When orthorhombic CdNiTh (Cmcm) is calculated with r2SCAN, the formation energy relative to the convex hull is 0.0 meV/atom, the cohesion energy is 4.27 eV atom⁻¹, the density of states at the Fermi level is 0.50 per eV per atom, the Sommerfeld constant without mass enhancement is 3.51 mJ/(mol K²), the theoretical density is 10.25 g/cm^3 and the formation energy per atom including spin-orbit coupling is -0.399 eV atom⁻¹.
When cubic CoSeS (P2_13) is calculated with r2SCAN, the formation energy relative to the convex hull is 24 meV/atom, the cohesion energy is 3.78 eV atom⁻¹, the density of states at the Fermi level is 0.29 per eV per atom, the Sommerfeld constant without mass enhancement is 2.07 mJ/(mol K²) and the theoretical density is 6.07 g/cm^3.
We ran r2SCAN on tetragonal AlNi4La2Ge3 (P-4m2) and found that its formation energy relative to the convex hull is 28 meV/atom, its cohesion energy is 4.86 eV atom⁻¹, its density of states at the Fermi level is 0.68 per eV per atom, its Sommerfeld constant without mass enhancement is 16.1 mJ/(mol K²) and its theoretical density is 7.35 g/cm^3.
When trigonal Sn2Mg2CaBa (P-3m1) is calculated with r2SCAN, the formation energy relative to the convex hull is 36 meV/atom, the cohesion energy is 2.98 eV atom⁻¹, the density of states at the Fermi level is 0.13 per eV per atom, the Sommerfeld constant without mass enhancement is 1.86 mJ/(mol K²), the theoretical density is 4.24 g/cm^3 and the formation energy per atom including spin-orbit coupling is -0.640 eV atom⁻¹.
When monoclinic Y6Te5Se (C2/m) is calculated with r2SCAN+rVV10, the formation energy relative to the convex hull is 31 meV/atom, the cohesion energy is 5.08 eV atom⁻¹, the density of states at the Fermi level is 0.29 per eV per atom, the Sommerfeld constant without mass enhancement is 8.2 mJ/(mol K²), the theoretical density is 6.14 g/cm^3 and the formation energy per atom including spin-orbit coupling is -1.630 eV atom⁻¹.
We ran r2SCAN on monoclinic PtY6As2Se3 (C2/m) and found that its formation energy relative to the convex hull is 30 meV/atom, its cohesion energy is 5.51 eV atom⁻¹, its density of states at the Fermi level is 0.48 per eV per atom, its Sommerfeld constant without mass enhancement is 13.6 mJ/(mol K²), its theoretical density is 6.30 g/cm^3 and its formation energy per atom including spin-orbit coupling is -1.862 eV atom⁻¹.
We ran r2SCAN on tetragonal Al3Ga4MgBa2 (P-4m2) and found that its formation energy relative to the convex hull is 12 meV/atom, its cohesion energy is 3.21 eV atom⁻¹, its density of states at the Fermi level is 0.31 per eV per atom, its Sommerfeld constant without mass enhancement is 7.4 mJ/(mol K²) and its theoretical density is 4.68 g/cm^3.
When rhombohedral NiBrF2 (R-3m) is calculated with r2SCAN+U+rVV10, the formation energy relative to the convex hull is 218 meV/atom, the density of states at the Fermi level is 0.28 per eV per atom, the Sommerfeld constant without mass enhancement is 2.60 mJ/(mol K²) and the theoretical density is 4.24 g/cm^3.
In the lab, SrFeO3 (Pm-3m) shows a density of 5.488 g/cm³ (perovskite, from unit-cell volume). When cubic perovskite SrFeO3 (Pm-3m) is calculated with r2SCAN+U, the formation energy relative to the convex hull is 0.0 meV/atom, the density of states at the Fermi level is 0.11 per eV per atom, the Sommerfeld constant without mass enhancement is 1.25 mJ/(mol K²) and the theoretical density is 5.57 g/cm^3.
When tetragonal GaAg9Mg2 (P4/mmm) is calculated with r2SCAN, the formation energy relative to the convex hull is 14 meV/atom, the cohesion energy is 2.75 eV atom⁻¹, the density of states at the Fermi level is 0.26 per eV per atom, the Sommerfeld constant without mass enhancement is 7.2 mJ/(mol K²) and the theoretical density is 8.72 g/cm^3.
When ZrCoGa (P-62m) is calculated with r2SCAN, the formation energy relative to the convex hull is 30 meV/atom, the cohesion energy is 4.92 eV atom⁻¹, the density of states at the Fermi level is 0.46 per eV per atom, the Sommerfeld constant without mass enhancement is 3.27 mJ/(mol K²) and the theoretical density is 7.63 g/cm^3.
We ran r2SCAN on tetragonal AuCu4Y5 (P4/mmm) and found that its formation energy relative to the convex hull is 27 meV/atom, its cohesion energy is 4.32 eV atom⁻¹, its density of states at the Fermi level is 0.53 per eV per atom, its Sommerfeld constant without mass enhancement is 12.4 mJ/(mol K²), its theoretical density is 6.99 g/cm^3 and its formation energy per atom including spin-orbit coupling is -0.365 eV atom⁻¹.
We ran r2SCAN on orthorhombic Ga2Ru3Ge (Cmmm) and found that its formation energy relative to the convex hull is 0.0 meV/atom, its cohesion energy is 5.06 eV atom⁻¹, its density of states at the Fermi level is 0.68 per eV per atom, its Sommerfeld constant without mass enhancement is 9.66 mJ/(mol K²) and its theoretical density is 10.57 g/cm^3.
When tetragonal Fe4Zr4Ge7 (I4/mmm) is calculated with r2SCAN, the formation energy relative to the convex hull is 0.0 meV/atom, the cohesion energy is 5.08 eV atom⁻¹, the density of states at the Fermi level is 0.45 per eV per atom, the Sommerfeld constant without mass enhancement is 15.8 mJ/(mol K²) and the theoretical density is 7.73 g/cm^3.
When Y3CrAl3Si2 (P-62m) is calculated with r2SCAN, the formation energy relative to the convex hull is 14 meV/atom, the cohesion energy is 4.63 eV atom⁻¹, the density of states at the Fermi level is 0.27 per eV per atom, the Sommerfeld constant without mass enhancement is 5.76 mJ/(mol K²) and the theoretical density is 4.29 g/cm^3.
When Ca2Cu3Ga5 (Ibam) is calculated with r2SCAN, the formation energy relative to the convex hull is 14 meV/atom, the cohesion energy is 3.39 eV atom⁻¹, the density of states at the Fermi level is 0.34 per eV per atom, the Sommerfeld constant without mass enhancement is 8.1 mJ/(mol K²) and the theoretical density is 5.78 g/cm^3.